Q: What does r²SCAN give for intermetallic ZrCo$_2$Zn (Fm$\bar{3}$m)?
A: The Zr 4d partial density of states at the Fermi level per eV per Zr atom is 0.38, the Co 3d partial density of states at the Fermi level per eV per Co atom is 0.38 and the Zn 3d partial density of states at the Fermi level per eV per Zn atom is 0.015.

Task: estimate the r²SCAN result for scandium gold silicide (ScAuSi) (P$\bar{6}$m2).
Answer: Sc 3d partial density of states at the Fermi level per eV per Sc atom 0.22, Au 5d partial density of states at the Fermi level per eV per Au atom 0.030 and Si 3p partial density of states at the Fermi level per eV per Si atom 0.070

Task: estimate the r²SCAN result for intermetallic Sr$_4$Mg$_3$ (I4/mmm).
Answer: Sr 4d partial density of states at the Fermi level per eV per Sr atom 1.03

Task: estimate the r²SCAN result for intermetallic Ta$_5$Zn (Cmmm).
Answer: Ta 5d partial density of states at the Fermi level per eV per Ta atom 0.95 and Zn 3d partial density of states at the Fermi level per eV per Zn atom 0.031